DFT results

KPbScBr6 (#163) | r²SCAN shifted to the HSE06 gap + spin-orbit coupling | onset of direct absorption at 1 per μm: 4.12 eV | calculated onset above band gap: 0.00 eV | onset of direct absorption at 10 per μm: 4.12 eV | direct absorption at 589 nm: 0.00 per μm | efficiency of an ideal solar cell 0.5 μm thick by direct absorption: 0.0 %